Zr3PdCu2Al3 (space group P-62m, hexagonal) / r²SCAN / elastic constant C11: 223 GPa / elastic constant C12: 81.4 GPa / elastic constant C13: 104 GPa / elastic constant C33: 206 GPa / elastic constant C44: 101 GPa
NaScSi2O6 (space group C2/c, monoclinic) / r²SCAN / elastic constant C44: 59.2 GPa / elastic constant C55: 48.1 GPa / elastic constant C66: 85.3 GPa / elastic constant C15: 13.2 GPa / elastic constant C25: 6.8 GPa / elastic constant C35: 12.0 GPa
RbVO2(SeO4)·3H2O (space group P21, monoclinic) / r²SCAN / elastic constant C11: 120 GPa / elastic constant C12: 12.6 GPa / elastic constant C13: 22.5 GPa / elastic constant C22: 39.7 GPa / elastic constant C23: 17.8 GPa / elastic constant C33: 43.6 GPa
MgCdSi2P4 (space group I-4, tetragonal) / r²SCAN / elastic constant C16: -0.8 GPa
thulium tritelluride (space group Cmcm, orthorhombic) / r²SCAN+rVV10 / elastic constant C44: 14.4 GPa / elastic constant C55: 53.9 GPa / elastic constant C66: 15.6 GPa
Mg2Cu2Al3 (space group C2/m) / r²SCAN / elastic constant C46: 7.3 GPa
YPtAl4 (space group Cmcm) / r²SCAN / elastic constant C44: 49.5 GPa / elastic constant C55: 75.2 GPa / elastic constant C66: 62.1 GPa
BiSn2Te3 (space group Immm, orthorhombic) / r²SCAN+rVV10 / elastic constant C11: 85.0 GPa / elastic constant C12: 20.6 GPa / elastic constant C13: 53.5 GPa / elastic constant C22: 116 GPa / elastic constant C23: 2.3 GPa / elastic constant C33: 82.9 GPa
MgGa2Te4 (space group I-4, tetragonal) / r²SCAN+rVV10 / elastic constant C11: 46.2 GPa / elastic constant C12: 19.5 GPa / elastic constant C13: 27.7 GPa / elastic constant C33: 47.6 GPa / elastic constant C44: 26.2 GPa / elastic constant C66: 20.7 GPa
La4GeS3 (space group I4/mmm, tetragonal) / r²SCAN+rVV10 / elastic constant C11: 186 GPa / elastic constant C12: 23.3 GPa / elastic constant C13: 23.0 GPa / elastic constant C33: 189 GPa / elastic constant C44: 28.4 GPa / elastic constant C66: 30.0 GPa
ErPtF7 (space group P21/c, monoclinic) / r²SCAN / elastic constant C44: 58.5 GPa / elastic constant C55: 53.9 GPa / elastic constant C66: 42.8 GPa / elastic constant C15: 24.3 GPa / elastic constant C25: -20.1 GPa / elastic constant C35: -2.5 GPa
CaCuV2O7 (space group P2/c, monoclinic) / r²SCAN / elastic constant C11: 106 GPa / elastic constant C12: 41.2 GPa / elastic constant C13: 38.1 GPa / elastic constant C22: 152 GPa / elastic constant C23: 91.2 GPa / elastic constant C33: 167 GPa
C12H24INaO6 (space group R-3) / r²SCAN+rVV10 / elastic constant C11: 26.0 GPa / elastic constant C12: 8.4 GPa / elastic constant C13: 12.0 GPa / elastic constant C33: 28.8 GPa / elastic constant C44: 10.5 GPa / elastic constant C14: 0.7 GPa
Nb2SiS10 (space group P21212, orthorhombic) / r²SCAN+rVV10 / elastic constant C11: 96.0 GPa / elastic constant C12: 9.5 GPa / elastic constant C13: 12.5 GPa / elastic constant C22: 19.0 GPa / elastic constant C23: 5.6 GPa / elastic constant C33: 24.0 GPa
NH4NaPO3F·H2O (space group Pc, monoclinic) / r²SCAN+rVV10 and r²SCAN / elastic constant C11: 55.3 GPa / elastic constant C12: 27.5 GPa / elastic constant C13: 26.1 GPa / elastic constant C22: 54.5 GPa / elastic constant C23: 20.5 GPa / elastic constant C33: 68.6 GPa
La2NiGaO6 (space group C2/m, monoclinic) / r²SCAN+U / elastic constant C11: 299 GPa / elastic constant C12: 107 GPa / elastic constant C13: 115 GPa / elastic constant C22: 306 GPa / elastic constant C23: 99.9 GPa / elastic constant C33: 255 GPa
Ba3Al11 (space group Immm, orthorhombic) / r²SCAN / elastic constant C44: 29.5 GPa / elastic constant C55: 40.7 GPa / elastic constant C66: 44.6 GPa
C16H10Br2F4N6O2 (space group P-1, triclinic) / r²SCAN+rVV10 / elastic constant C45: -2.9 GPa / elastic constant C46: -2.4 GPa / elastic constant C56: 1.6 GPa
Nb3C (space group Pmmn) / r²SCAN / elastic constant C11: 339 GPa / elastic constant C12: 139 GPa / elastic constant C13: 140 GPa / elastic constant C22: 332 GPa / elastic constant C23: 128 GPa / elastic constant C33: 367 GPa
TaNb2Se4 (space group C2/m, monoclinic) / r²SCAN / elastic constant C44: 64.5 GPa / elastic constant C55: 58.6 GPa / elastic constant C66: 58.8 GPa / elastic constant C15: -4.8 GPa / elastic constant C25: 17.3 GPa / elastic constant C35: 20.8 GPa
SrAg2GeSe2S2 (space group C2, monoclinic) / r²SCAN / elastic constant C11: 61.7 GPa / elastic constant C12: 40.1 GPa / elastic constant C13: 22.6 GPa / elastic constant C22: 99.0 GPa / elastic constant C23: 34.3 GPa / elastic constant C33: 51.4 GPa
MgW2O6 (space group Pmn21, orthorhombic) / r²SCAN+U and HSE06 / elastic constant C11: 395 GPa / elastic constant C12: 48.7 GPa / elastic constant C13: 53.1 GPa / elastic constant C22: 222 GPa / elastic constant C23: 119 GPa / elastic constant C33: 224 GPa
V2WPt8 (space group C2/m, monoclinic) / r²SCAN / elastic constant C44: 137 GPa / elastic constant C55: 77.1 GPa / elastic constant C66: 142 GPa / elastic constant C15: -12.5 GPa / elastic constant C25: 6.0 GPa / elastic constant C35: 19.7 GPa
SrCo4Al8 (space group I4/mmm) / r²SCAN / elastic constant C11: 258 GPa / elastic constant C12: 36.4 GPa / elastic constant C13: 48.3 GPa / elastic constant C33: 256 GPa / elastic constant C44: 72.1 GPa / elastic constant C66: 73.3 GPa
SbB2O4F (space group P32, trigonal) / r²SCAN / elastic constant C15: -10.1 GPa
CoC8O4F4·4H2O (space group P-1) / r²SCAN+U+rVV10 / elastic constant C11: 50.9 GPa / elastic constant C12: 26.0 GPa / elastic constant C13: 33.0 GPa / elastic constant C22: 52.3 GPa / elastic constant C23: 23.6 GPa / elastic constant C33: 64.9 GPa
MnTi3(PO4)6 (space group R3) / r²SCAN+U / elastic constant C11: 111 GPa / elastic constant C13: 34.3 GPa / elastic constant C33: 71.5 GPa
Y3BS2 (space group Fddd, orthorhombic) / r²SCAN / elastic constant C11: 169 GPa / elastic constant C12: 34.0 GPa / elastic constant C13: 63.2 GPa / elastic constant C22: 198 GPa / elastic constant C23: 30.6 GPa / elastic constant C33: 169 GPa
MgNiGa4O8 (space group R3m, rhombohedral) / r²SCAN+U and HSE06 / elastic constant C11: 337 GPa / elastic constant C12: 136 GPa / elastic constant C13: 118 GPa / elastic constant C33: 336 GPa / elastic constant C44: 73.7 GPa / elastic constant C14: 28.5 GPa
MoRhPt6 (space group C2/m, monoclinic) / r²SCAN / elastic constant C44: 142 GPa / elastic constant C55: 100 GPa / elastic constant C66: 151 GPa / elastic constant C15: -23.2 GPa / elastic constant C25: 1.4 GPa / elastic constant C35: 24.5 GPa
GeTe2O6 (space group C2/c, monoclinic) / r²SCAN / elastic constant C46: 9.7 GPa
HoCu4In (space group F-43m, cubic) / r²SCAN / elastic constant C11: 185 GPa / elastic constant C12: 86.2 GPa / elastic constant C44: 69.3 GPa